First-principles data

m-hafnium(IV) oxide, nitrogen at an interstitial site paired with a niobium-on-hafnium substitution by PBE0 (remark: Nb_Hf–N_i(-3) can rearrange into a lower defect; Nb_Hf–N_i can rearrange into a lower defect) → (-3/-4) CTL above the VBM 5.49 eV
carbon (Fd3̄m), substitutional oxygen impurity by hybrid DFT (HSE06) → (-1/-2) CTL above the VBM 5.18 eV, (-1/-2) CTL below the CBM 0.12 eV
beta-gallium sesquioxide (C2/m), hydrogen at an interstitial site paired with a tin-on-gallium substitution by DFT (r2SCAN) → (+2/0) CTL above the VBM 3.03 eV
Cd₄Te₃S (Pmm2), thulium-on-cadmium substitution, at (0, 0.5, 0.06) on the 1b Wyckoff position by hybrid DFT (HSE06) (remark: 4f levels left out) → (+1/0) CTL above the VBM 1.34 eV, donor ionization energy (+1/0) 0.01 eV
ZnGa₄As₄S (R3m), vacant sulfur site by DD-RSH-CAM → (+2/0) CTL above the VBM 0.23 eV, (+2/0) CTL below the CBM 1.39 eV
olivine-type magnesium thioaluminate, antisite aluminum on the sulfur sublattice, crystallographic site 4c, frac. coords. [0.07, 0.25, 0.77] by r²SCAN with HSE06 band edges (remark: further charges may be stable) → (+3/+2) CTL above the VBM 1.86 eV, (+3/+2) CTL below the CBM 2.20 eV, (+2/+1) CTL above the VBM 2.07 eV, (+2/+1) CTL below the CBM 1.99 eV, (+1/0) CTL above the VBM 2.87 eV, donor ionization energy (+1/0) 1.19 eV
barium ditelluride (I4/mcm), vacant barium site by r²SCAN+rVV10 with HSE06 band edges (remark: further charges may be stable) → acceptor ionization energy (0/-1) 0.04 eV, (0/-1) CTL below the CBM 1.08 eV, (-1/-2) CTL above the VBM 0.18 eV, (-1/-2) CTL below the CBM 0.94 eV
rutile tin(IV) oxide (P4₂/mnm), antimony-on-tin substitution paired with a niobium-on-tin substitution by PBE0 → (+2/+1) CTL above the VBM 3.16 eV
CdGaPS (R3m), O on P's site by r²SCAN with HSE06 band edges → (+1/-1) CTL above the VBM 1.49 eV, (+1/-1) CTL below the CBM 0.64 eV
Ba2Ge (Pnma), K on Ba's site, site 4c at 0.02 0.25 0.17 by DD-RSH-CAM → acceptor ionization energy (0/-1) 0.00 eV, (0/-1) CTL below the CBM 0.19 eV
LiBeN (P2₁/c), carbon-on-nitrogen substitution by r²SCAN with HSE06 band edges → acceptor ionization energy (0/-1) 2.07 eV, (0/-1) CTL below the CBM 1.83 eV
skutterudite cobalt triphosphide, carbon-on-phosphorus substitution by r²SCAN with HSE06 band edges → acceptor ionization energy (0/-1) 0.01 eV, (0/-1) CTL below the CBM 0.18 eV